Computed values

Compound	Space group	Theory	Remark	ΔE_f [eV atom⁻¹]
CsTaCl3	P63/mmc	r2SCAN	-	-1.44
Ga3Se4	R-3m	r2SCAN+D3(BJ)	-	-0.54
InF	P4/nmm	r2SCAN	-	-1.86
SnHf2S5Te	P3m1	rev-vdW-DF2	-	-0.95
Pd8Te	I4/mmm	rev-vdW-DF2	doubtful: it includes the strain energy of another functional's geometry	-0.13
Y3Mg3CuGaAl	P-6	r2SCAN	-	-0.41
PdAu2Al4	R-3m	vdW-DF-C09	-	-0.41
VGeP	P4/nmm	HSE06	-	-0.37